First-principles data

Na3Mo4O12 (P4/mmm) by r2SCAN -> magnetic moment 0.00 μB/formula unit
K2NaMnAs2 (Ibam, No. 72) by PBE (remark: another spin order may be lower) -> magnetic moment 4.00 μB/formula unit
ErSH (P-6m2) by r2SCAN (remark: other calculations of this phase find no net moment) -> magnetic moment 3.00 μB/formula unit
Rb2SiO3 (Cmce) by HSE06 -> magnetic moment 0.00 μB/formula unit
In2HfO5 (Pnma, No. 62) by r2SCAN -> magnetic moment 0.00 μB/formula unit
VNb2TaO8 (Cmm2) by HSE06 (remark: another spin order may be lower) -> magnetic moment 4.00 μB/formula unit
Li2SrMn2N2 (I4_1/amd, No. 141) by r2SCAN -> magnetic moment 0.00 μB/formula unit
RbK2Au3Sb2 (R-3m, No. 166) by r²SCAN+rVV10 -> magnetic moment 0.00 μB/formula unit
CrSiTe3 (R-3) by mBJ -> magnetic moment 3.0 μB/formula unit
KLiPt3Zn2Ga3 (P4/nmm, No. 129) by r²SCAN+rVV10 -> magnetic moment 0.00 μB/formula unit
AuTaS3 (Cmcm, No. 63) by r2SCAN -> magnetic moment 0.00 μB/formula unit
NiAs-type chromium monoselenide by r²SCAN+rVV10 -> magnetic moment 4.0 μB/formula unit